## CsK3Sn2Cl8 (space group P1)
r2SCAN+rVV10 results
unit cell volume: 438.9 Å³
number of formula units Z: 1
volume per atom: 31.35 Å³

## Mn-Ni-In compound Mn2NiIn3 (space group P4/mmm)
DFT (PBEsol) results
cell volume V: 96.06 Å³
number of formula units Z: 1

## Cs1 F6 Ge1 Li1 (space group P312)
r2SCAN meta-GGA results
volume of the conventional unit cell: 150.2 Å³
number of formula units Z: 1

## double perovskite Cs2KAgF6
OFR2 results
volume of the unit cell (Z = 4): 761.9 Å³

## Ca-Rh-Cu compound Ca2RhCu3 (space group R-3m)
r2SCAN meta-GGA results
conventional cell volume (hexagonal axes): 302.6 Å³
number of atoms in the cell: 18

## Tl3U2PuTe6 (space group C2/m)
r2SCAN+rVV10 results
unit-cell volume (24 atoms): 851.5 Å³

## silver tantalum niobium oxide (Ag2TaNbO6) (space group P4/mmm)
r2SCAN meta-GGA results
volume of the unit cell: 124.2 Å³
number of formula units Z: 1
volume per atom: 12.42 Å³

## Mn2CoNi (space group P4/mmm)
r2SCAN meta-GGA results
volume of the conventional unit cell: 47.88 Å³
number of formula units Z: 1

## molybdenum tungsten chromium nitride (MoWCrN3) (space group P3m1)
r2SCAN meta-GGA results
remark: doubtful: the cells may be in different spin or electronic states, so their differences needn't come from the stated change
cell volume (Z = 1): 57.34 Å³

## MgZn2O3 (space group Imm2)
DFT (PBEsol) results
unit cell volume (Z = 2): 142.9 Å³

## Ta-Nb-W compound TaNbW6 (space group P4/mmm)
DFT (PBEsol) results
conventional cell volume (8 atoms): 128.2 Å³

## tantalum arsenide (space group I41md)
optPBE-vdW results
conventional cell volume: 143.1 Å³
number of formula units Z: 4

## Zr-Au-Al compound ZrAuAl (space group Amm2)
r2SCAN meta-GGA results
volume of the unit cell (Z = 2): 110.8 Å³

## lutetium oxychloride (space group P4/nmm)
r2SCAN+D4 results
volume of the conventional unit cell: 95.64 Å³
number of atoms in the cell: 6
volume per atom: 15.94 Å³

## barium bismuth oxide (BaBi7O) (space group P-3m1)
r2SCAN meta-GGA results
unit cell volume: 630.4 Å³
number of formula units Z: 2

## Ba2 Ge1 O6 Zr1 (space group P63/mmc)
r2SCAN meta-GGA results
conventional cell volume (40 atoms): 552.0 Å³
volume per atom: 13.80 Å³

## sodium aluminum selenide (NaAlSe2) (space group Pna21)
r2SCAN meta-GGA results
volume of the conventional unit cell: 424.5 Å³
number of formula units Z: 4

## tantalum niobium selenide (TaNbSe8) (space group P422)
DFT (PBE) results
conventional cell volume: 232.0 Å³
number of formula units Z: 1

## Ca2Cu2Ag (space group C2/c)
r2SCAN meta-GGA results
conventional cell volume: 423.8 Å³
number of formula units Z: 4

## Cs-Li-Tl-Bi compound Cs2LiTlBi2 (space group Ibam)
r2SCAN+rVV10 results
unit cell volume: 932.9 Å³
number of formula units Z: 4
volume per atom: 38.87 Å³

## C5 Nb2 Si2 Zr1 (space group P3m1)
DFT (PBEsol) results
unit cell volume (10 atoms): 128.8 Å³

## Zr-Ni-Zn compound Zr2Ni2Zn (space group P4/mbm)
r2SCAN meta-GGA results
unit-cell volume (Z = 2): 160.2 Å³
volume per atom: 16.02 Å³

## chalcopyrite magnesium silicon nitride (space group I-42d)
MACE-MPA-0+D3(BJ) (machine-learned potential) results
volume of the unit cell: 168.6 Å³
number of formula units Z: 4

## C5 Nb2 Si3 (space group R3m)
PET-OMAD-S (machine-learned potential) results
unit cell volume (hexagonal axes, 30 atoms): 354.5 Å³

## Co-Pt-Cu compound Co2PtCu4 (space group R3m)
EAM (force field) results
unit cell volume (hexagonal axes, Z = 3): 252.7 Å³
volume per atom: 12.03 Å³

## strontium germanide (Sr6Ge) (space group C2/m)
r2SCAN meta-GGA results
conventional cell volume: 6531 Å³
number of formula units Z: 20
volume per atom: 46.65 Å³

## B2 MgLi (space group Pm-3m)
DFT (PBE) results
volume of the unit cell: 40.37 Å³
number of formula units Z: 1

## Cl1 F3 Pd1 Rb2 (space group Amm2)
r2SCAN meta-GGA results
unit cell volume: 314.0 Å³
number of atoms in the cell: 14

## Ag4 Ba2 Bi4 Ca1 Sr1 (space group C2/m)
HSE06 hybrid DFT results
conventional cell volume: 744.9 Å³
number of formula units Z: 2

## Sr4CaO5 (space group I4/m)
rigid-ion Morse (force field) results
unit-cell volume: 326.3 Å³
number of atoms in the cell: 20

## Ni-Cu-Al compound NiCu2Al5 (space group Pmm2)
EAM (force field) results
remark: doubtful: it relaxed to a cell whose proportions differ from the given one's by over 8%
volume of the conventional unit cell: 119.5 Å³
number of atoms in the cell: 8
volume per atom: 14.94 Å³

## zinc germanide (Zn3Ge2) (space group R-3c)
r2SCAN meta-GGA results
unit-cell volume (hexagonal axes, Z = 6): 527.4 Å³